compound; space group; theory; result
K2NaLiZn2Se4; C222, #21; PET-OMat-S (machine-learned potential); "conventional cell volume 509.6 Å³; number of atoms in the cell 20"
titania (TiO2); P3221, #154; rigid-ion Morse (force field); "conventional cell volume (Z = 3) 172.7 Å³; volume per atom 19.19 Å³"
CsSb2; C2/m, #12; HSEsol; unit cell volume (Z = 4) 466.0 Å³
MoH6; Im-3m, #229; LDA; "unit cell volume (14 atoms) 91.04 Å³; volume per atom 6.503 Å³"
LiFe2Rh2P12; C2/m, #12; r²SCAN; "unit cell volume 489.9 Å³; number of atoms in the cell 34"
TaNSe; P4/nmm; PBE; cell volume V (6 atoms) 84.15 Å³
Sc6TaNbO2; Fm-3m, #225; MS-PBEl; volume of the unit cell (40 atoms) 704.3 Å³
barium aluminum tantalate (Ba2AlTaO6); R-3m, #166; HSE06; "conventional cell volume (hexagonal axes) 801.6 Å³; number of atoms in the cell 60"
Sr4OBr6; P63mc, #186; r2SCAN+rVV10; unit cell volume (Z = 2) 630.1 Å³
NaSmP2S6; P21/c; rev-vdW-DF2; "unit-cell volume 868.8 Å³; number of atoms in the cell 40"
indium(III) arsenate (InAsO4); I41/a, #88; PBEsol; "unit cell volume (Z = 4) 262.4 Å³; volume per atom 10.93 Å³"
PbSn5Se2S4; C2, #5; r²SCAN; "unit cell volume (24 atoms) 629.1 Å³; volume per atom 26.21 Å³"
ZrMn6Fe2Sn4; P6/mmm, #191; r²SCAN; "conventional cell volume 228.8 Å³; number of formula units Z 1"
Bi2S3; P21/c; r2SCAN+rVV10; "volume of the unit cell 511.4 Å³; number of formula units Z 4"
C14 TaCo2; P63/mmc; SevenNet-l3i5 (machine-learned potential); conventional cell volume (12 atoms) 152.2 Å³
Mg2B; C2/m, #12; PET-OMAD-S (machine-learned potential); "cell volume V 188.2 Å³; number of formula units Z 4; volume per atom 15.68 Å³"
C7H7NO2S4; P21/c, #14; r2SCAN+D3(BJ); "volume of the conventional unit cell (84 atoms) 992.6 Å³; volume per atom 11.82 Å³"
YScPdCu; F-43m, #216; optB88-vdW; "unit cell volume 310.3 Å³; number of atoms in the cell 16"
Y4O4I3Br; Cm, #8; rVV10; "conventional cell volume (24 atoms) 561.1 Å³; volume per atom 23.38 Å³"
BaAg2SnSe4; I222, #23; PET-OMat-S (machine-learned potential); unit-cell volume (Z = 2) 472.3 Å³
CdSnSTe; R3m; PET-OMat-S (machine-learned potential); "unit cell volume (hexagonal axes) 325.8 Å³; number of formula units Z 3"
ZnGa2SiN4; I-42m, #121; r²SCAN; "volume of the unit cell 172.5 Å³; number of atoms in the cell 16"
ScYO3; P63/mmc; PBEsol; "unit cell volume 137.8 Å³; number of atoms in the cell 10"
Cs5BaI8; I-4, #82; r2SCAN+rVV10; "unit-cell volume 1363 Å³; number of atoms in the cell 28; volume per atom 48.68 Å³"